Within r2SCAN, the Hf-Mn-Ga compound Hf2MnGa6 (No. 12) is found to have an average volume per atom of 16.7 Å³/atom. Within r2SCAN, the Gd-Pt-Sn compound GdPtSn (No. 62) is found to have a d(log moment)/d(log volume) of 0.02 and a bulk modulus of elasticity of 114 GPa. antiperovskite Yb3SnO (No. 221) was studied in r2SCAN, where its reflectance dip wavelength equals 580 nm and its reflectance at the dip minimum equals 38 %. Within HSE06, PbN2Cl2 (No. 12) is found to have a calculated band-gap energy of 3.99 eV. C27H22N2O (No. 2) (at 1 GPa) was studied in DD-r²SCANH, where its calculated band-gap energy equals 3.35 eV. sodium silver thorium selenide (Na2Ag2ThSe4) (No. 12) was studied in r²SCAN+rVV10, where its mean Na Bader volume equals 10.4 Å3, its mean Ag Bader volume equals 20.5 Å3, its mean Th Bader volume equals 21.4 Å3 and its mean Se Bader volume equals 34.8 Å3. Within PBEsol, a (100) slab of tantalum vanadium oxide (Ta2VO6) (No. 136) is found to have a γ_surf of 1.30 J/m^2. EuCo2Si2 (I4/mmm) was studied in r2SCAN, where its site-projected magnetic moment of Eu equals 6.65 Bohr magnetons. Within r2SCAN, the Sc-Au-Zn compound ScAu4Zn3 (No. 123) (on the lattice of TiAu4Zn3) is found to have an electronic density of states near the Fermi level (within about 0.2 eV) of 0.312 states/eV per atom. the Ti-Ir-Ga compound Ti3Ir2Ga3 (No. 189) was studied in PBEsol + SOC, where its plasma energy ħω_p along a equals 1.7 eV and its plasma frequency ωp along c equals 2.8 eV. Cu2HgGeSe3S (No. 8) was studied in r2SCAN, where its Fermi-level DOS including spin-orbit effects equals 0.00 per eV per atom. Within PBEsol, zinc metasilicate (ZnSiO3) (No. 72) (remark: doubtful: the cells may differ in a second way, such as a distortion that only some of them made, so their differences needn't come from the stated change) is found to have a harmonic average of the effective mass of holes over crystal directions of 1.584 m_0. Within r2SCAN, the Hf-Zr-Ag compound HfZrAg2 (No. 99) is found to have an elastic stiffness C11 of 166 GPa, an elastic stiffness C12 of 97.2 GPa, an elastic stiffness C13 of 102 GPa, an elastic stiffness C33 of 158 GPa, an elastic stiffness C44 of 75.1 GPa and an elastic stiffness C66 of 75.3 GPa. Within r²SCAN + SOC, holes in LiGa(NH2)4 (No. 4) is found to have a (PF/τ)_max (300 K) of 6.7 ×10¹⁰ W/(m K² s), a (PF/τ)_max (600 K) of 11 ×10¹⁰ W/(m K² s) and a (PF/τ)_max (900 K) of 12 ×10¹⁰ W/(m K² s). Within HSE06, manganese chromium vanadium selenide (MnCrVSe4) (No. 8) is found to have a calculated single-spin-channel band gap of 1.83 eV. thulium iron antimonide (Tm6FeSb2) (No. 189) was studied in r²SCAN+rVV10 (remark: 4f levels left out), where its Fermi-level DOS including spin-orbit effects equals 0.58 per eV per atom. Within r²SCAN shifted to the HSE06 gap, cubic double perovskite Ba2LuOsO6 is found to have a refractive index in the long-wavelength limit of 2.24, a high-frequency dielectric constant ε∞ of 5.01, a n(589 nm) of 2.40, an optical absorption edge at 1 μm⁻¹ (direct transitions only) of 2.79 eV, a calculated onset energy in excess of the band gap Eg of 0.89 eV and an optical absorption edge at 10 μm⁻¹ (direct transitions only) of 2.88 eV. Within r2SCAN, the Sr-Cu-Ag compound SrCu3Ag2 (No. 191) is found to have an EFG tensor eigenvalue Vzz for Sr of 6.44 ×10²¹ V/m², an electric field gradient asymmetry η at the strontium nucleus of 0.00, a Sr quadrupolar coupling constant CQ (absolute value) of 47.5 MHz, a max. NQR freq. (Sr) of 7.92 MHz, an EFG tensor eigenvalue Vzz for Cu of 4.58 ×10²¹ V/m² and an electric field gradient asymmetry η at the copper nucleus of 0.51. I on Se's site in RhPSe (P213) (in the growth that favours it most) was studied in r²SCAN with HSE06 band edges (remark: further charges may be stable), where its defect formation energy at the valence band maximum (q = +1) equals 1.56 eV and its defect formation energy at the valence band maximum (q = 0) equals 3.39 eV. magnesium tantalum tungsten nitride (Mg2Ta3WN6) (No. 193) was studied in r2SCAN, where its site magnetic moment (max.) equals 0.52 Bohr magnetons, its saturation magnetic polarisation Js equals 0.10 T, its magnitude of the spin polarisation P at the Fermi energy equals 88 % and its E(lowest non-FM order) − E(FM) equals 25 meV per magnetic atom. Na2MnGeCl6 (No. 146) was studied in r²SCAN+U, where its me* equals 2.00 m_0. Ru(0001) on HfN(001) (rock salt structure) was studied in r²SCAN+rVV10, where its work of separation (WoS) equals 3.87 J/m^2, its work of adhesion (lesser of the work of separation and twice the metal surface energy) equals 3.87 J/m^2, its equilibrium contact angle equals 79 ° and its equilibrium interfacial distance d0 equals 2.33 Å. the Fe-Ir-Pd compound FeIr2Pd (No. 166) was studied in r2SCAN, where its magnetic moment equals 0.77 μB/atom. zirconium lead oxide (Zr2PbO) (No. 164) was studied in r2SCAN, where its ρ_calc equals 8.53 g/cm^3, its energy relative to the most stable decomposition products equals 273 meV atom⁻¹, its atomisation energy per atom equals 5.63 eV per atom and its density of states at the Fermi level equals 0.48 per eV per atom. MgZn2Cd3S2Se4 (No. 8) was studied in PBEsol, where its me* equals 0.11 m_0. indium aluminum phosphide (InAlP2) (No. 122) was studied in r²SCAN shifted to the HSE06 gap, where its calculated onset energy in excess of the band gap Eg equals 0.39 eV, its optical absorption edge at 10 μm⁻¹ (direct transitions only) equals 3.38 eV, its optical absorption coefficient for vertical transitions at a wavelength of 589 nm equals 0.00 per μm and its ideal solar conversion efficiency of a 0.5 micron thick PV cell without phonon-assisted absorption equals 6.6 %. Cs2TiH4F10 (No. 14) was studied in r2SCAN, where its Ti quadrupolar coupling constant CQ (absolute value) equals 16.8 MHz and its max. NQR freq. (Ti) equals 3.57 MHz. Within r²SCAN + SOC, the Ni-Pd compound Ni3Pd5 (No. 123) is found to have a spin magnetization of 0.49 T. Pd8B2As (No. 12) was studied in r2SCAN, where its imaginary part of the dielectric constant due to interband transitions at 3 eV equals 12 and its imaginary part of the dielectric constant due to interband transitions at 5 eV equals 7.1. Within r2SCAN, SrCa5Pd6 (Immm) is found to have a Sr 4d partial density of states at the Fermi level per eV per Sr atom of 0.40, a Ca 3d partial density of states at the Fermi level per eV per Ca atom of 0.28 and a Pd 4d partial density of states at the Fermi level per eV per Pd atom of 0.15. Within r²SCAN+DMFT at 600 K with a fixed double counting, paramagnetic, with an assumed rate for phonons, the Fe-Al compound FeAl5 (No. 140) (remark: with mostly assumed scattering) is found to have a ρ_DMFT(600 K) of 83 micro-ohm cm and a S (DMFT, 600 K) of -21.7 μV/K. Within GW (G0W0 from HSE06), InB4PAs4 (No. 82) is found to have a calculated band-gap energy of 2.05 eV.